Simulation summary

* Cr3Mo2O12 (space group Pbcn, orthorhombic): r2SCAN conventional cell volume 1042 Å³, number of atoms in the cell 68, volume per atom 15.33 Å³
* FeAl(BO3)2 (space group R-3): r2SCAN+U conventional cell volume (hexagonal axes, Z = 3) 254.1 Å³
* Mg3RhCu2 (space group P4/mmm, tetragonal): r2SCAN conventional cell volume (Z = 1) 90.25 Å³, volume per atom 15.04 Å³
* ordered Cd0.2Zn0.8S0.8Te0.2 (space group R3m, rhombohedral): Stillinger-Weber (force field) conventional cell volume (hexagonal axes, 30 atoms) 678.9 Å³
* BAl2N3 (space group Cc, monoclinic): r2SCAN conventional cell volume (Z = 4) 210.7 Å³
* Li2ZnHfS4 (space group P-42m): SevenNet-0 (machine-learned potential) conventional cell volume (8 atoms) 174.2 Å³
* UMnCN (space group Pnma, orthorhombic): r2SCAN+rVV10 conventional cell volume (Z = 4) 185.4 Å³
* Co2O(PO4) (space group Imma, orthorhombic): r2SCAN+U conventional cell volume (32 atoms) 344.3 Å³
* V2CrSi (space group P42/mmc, tetragonal): PBE conventional cell volume 99.20 Å³, number of atoms in the cell 8
* alpha-CsCl (space group Pm-3m, cubic): optB86b-vdW conventional cell volume (2 atoms) 68.36 Å³
* Pb2Cd2SnTe5 (space group R3m): PET-OMAD-S (machine-learned potential) conventional cell volume (hexagonal axes) 906.4 Å³, number of formula units Z 3
* CdHgZn3S5 (space group R3m): Stillinger-Weber (force field) conventional cell volume (hexagonal axes) 652.3 Å³, number of atoms in the cell 30
* TiAl2 (space group Cmmm): PET-OMAD-S (machine-learned potential) conventional cell volume 186.6 Å³, number of formula units Z 4
* GdU4N5 (space group P21/m): r2SCAN conventional cell volume 297.4 Å³, number of atoms in the cell 20
* Pt2GeSi (space group Pmc21, orthorhombic): SevenNet-0 (machine-learned potential) conventional cell volume 131.0 Å³, number of formula units Z 2, volume per atom 16.37 Å³
* ScAl3N4 (space group Cm): PET-OMAD-S (machine-learned potential) conventional cell volume 181.4 Å³, number of formula units Z 2
* Li3Ag (space group Fm-3m, cubic): PBE+D3(BJ) conventional cell volume 242.7 Å³, number of formula units Z 4
* Cu3Au-type PdCu3: optB88-vdW conventional cell volume 52.62 Å³, number of atoms in the cell 4, volume per atom 13.16 Å³
* Al4Se3SCl4 (space group P3m1, trigonal): PET-MAD-S 1.6+D3(BJ) (machine-learned potential) conventional cell volume 300.5 Å³, number of atoms in the cell 12
* LaPtGa2Al (space group Imm2): BEEF-vdW conventional cell volume (Z = 2) 205.9 Å³, volume per atom 20.59 Å³
* SnSe3 (space group C2, monoclinic): r2SCAN+rVV10 conventional cell volume 2735 Å³, number of atoms in the cell 96
* orthorhombic BaNi2P4: r2SCAN conventional cell volume (Z = 2) 245.7 Å³, volume per atom 17.55 Å³
* MgPNS2 (space group Pna21, orthorhombic): r2SCAN+rVV10 conventional cell volume (Z = 4) 361.0 Å³
* BaCuPb (space group P63/mmc, hexagonal): r2SCAN conventional cell volume 187.8 Å³, number of formula units Z 2